First-principles data

intermetallic Fe7Be6Al [P4/mmm] | r2SCAN | unit-cell volume: 140.3 Å³ | number of formula units Z: 1
Nb3MoCu2Al6 [P3m1] | PBEsol | unit-cell volume: 175.9 Å³ | number of formula units Z: 1
BaDy2S4 (barium dysprosium sulfide) [I41/amd] | HSE06 | unit-cell volume (28 atoms): 778.4 Å³ | volume per atom: 27.80 Å³
Ga3Al2Sb5 (gallium aluminum antimonide) [R3m] | PBE | unit-cell volume (hexagonal axes): 901.6 Å³ | number of atoms in the cell: 30 | volume per atom: 30.05 Å³
intermetallic MgScPtAu [F-43m] | r2SCAN | unit-cell volume (Z = 4): 279.8 Å³
intermetallic NiPd2In3 [P-3m1] | SevenNet-0 (machine-learned potential) | unit-cell volume (Z = 1): 103.8 Å³
Ga2SiO5 [Cmcm] | PBEsol | unit-cell volume (Z = 4): 323.5 Å³ | volume per atom: 10.11 Å³
Cs3Si5H [P63/mmc] | r2SCAN+rVV10 | unit-cell volume: 647.5 Å³ | number of formula units Z: 2
InClF2 [Cmcm] | r2SCAN+rVV10 | unit-cell volume: 332.2 Å³ | number of atoms in the cell: 16
TiVO4 (titanium vanadium oxide) [Cmmm] | r2SCAN | unit-cell volume: 121.2 Å³ | number of atoms in the cell: 12
intermetallic AuAgIn [I4mm] | r2SCAN | unit-cell volume (Z = 2): 115.2 Å³
ZnInGaSeS2Te [P1] | WC | unit-cell volume (7 atoms): 178.9 Å³
InAl5As3Bi3 [P3m1] | HSE06 | unit-cell volume (12 atoms): 337.6 Å³ | volume per atom: 28.14 Å³
NaBaSbSe3 [P21/c] | HSE06 | unit-cell volume (24 atoms): 741.6 Å³ | volume per atom: 30.90 Å³
rock-salt TiC [Fm-3m] | PBE | unit-cell volume (8 atoms): 81.34 Å³
NaSi2P3 [Cmc21] | r2SCAN+rVV10 | unit-cell volume: 495.8 Å³ | number of atoms in the cell: 24 | volume per atom: 20.66 Å³
intermetallic RhAl [P-6m2] | r2SCAN | unit-cell volume (2 atoms): 27.90 Å³
Na2ZnCl4 (sodium zinc chloride) [I-42m] | r2SCAN+rVV10 | unit-cell volume: 399.3 Å³ | number of atoms in the cell: 14
Sr7CaPt2O12 (strontium calcium platinum oxide) [R32] | r2SCAN | unit-cell volume (hexagonal axes): 962.9 Å³ | number of formula units Z: 3
PbMg2O4 (lead magnesium oxide) [Pnma] | r2SCAN | unit-cell volume (28 atoms): 332.4 Å³
fluorite-type PtAl2 [Fm-3m] | WC | unit-cell volume (12 atoms): 208.9 Å³
intermetallic TiWSn2 [P-3m1] | r2SCAN | unit-cell volume: 1925 Å³ | number of atoms in the cell: 80
rock-salt YN | PBEsol | unit-cell volume: 114.0 Å³ | number of atoms in the cell: 8 | volume per atom: 14.25 Å³
BaRaPd2O6 (barium radium palladium oxide) [P3m1] | PBEsol | unit-cell volume (Z = 1): 151.9 Å³ | volume per atom: 15.19 Å³